Computed values

When hexagonal close-packed Lu is calculated with r2SCAN, the density of states within about 0.2 eV of the Fermi level is 1.649 states/eV per atom, the mean Fermi velocity is 3.022 10⁵ m/s, the Drude plasma energy (mean over directions) is 4.110 eV, the Drude plasma energy (in the basal plane) is 3.435 eV, the Drude plasma energy (along c) is 5.204 eV and the resistivity times mean free path, ρλ (mean over directions) is 10.12 10⁻¹⁶ Ω m².